First-principles data

Calculations on Ga3 N4 Sc1 (Cm) with HSE06 yield a conventional cell volume of 193.8 Å³, a number of formula units Z of 2 and a volume per atom of 12.11 Å³. Calculations on As1 P3 Zr4 (R-3m) with r²SCAN yield a conventional cell volume (hexagonal axes, 24 atoms) of 455.0 Å³. With r²SCAN, we obtain for Cr5 Ir6 Si1 (Immm) a cell volume of 324.0 Å³ and a number of atoms in the cell of 24. With r²SCAN, we obtain for N2 Sc3 (C2/m) a unit cell volume of 141.4 Å³ and a number of atoms in the cell of 10. Calculations on As3 Cd2 K1 Zn2 (R-3m) with mBEEF yield a cell volume (hexagonal axes, Z = 3) of 589.1 Å³. With rev-vdW-DF2, we obtain for Mo2 S7 Se1 Sn2 (Pm) a cell volume V of 252.3 Å³ and a number of formula units Z of 1. Calculations on Al1 In2 Sc3 (P4/mmm) with PBEsol yield a volume of the unit cell of 124.0 Å³ and a number of formula units Z of 1. Calculations on Ge1 Ir1 Si1 Ti1 (P4mm) with SG4 yield a unit cell volume (4 atoms) of 56.90 Å³ and a volume per atom of 14.22 Å³.